First-principles data

* orthorhombic Zr₃Fe₂Si₃ [Cmcm]: DFT (r2SCAN) rms displacement along one axis at 0 K (Zr) 0.035 Å, rms displacement along one axis at 0 K (Fe) 0.040 Å, rms displacement along one axis at 0 K (Si) 0.046 Å
* Mn4CoNi3As4 [P-43m]: DFT (r2SCAN) magnetic moment 1.3 μB/atom
* Ir(111)/Zr-terminated SrZrO₃(010) (orthorhombic perovskite structure) interface: r²SCAN+rVV10 (remark: this method failed a lab check: a work of adhesion's change between two substrates) work of separation 1.55 J/m², work of adhesion (at most twice the metal's surface energy) 1.55 J/m², contact angle 118 degrees
* orthorhombic MgFeScO₄ [Imma]: hybrid DFT (HSE06) theoretical least direct gap 4.24 eV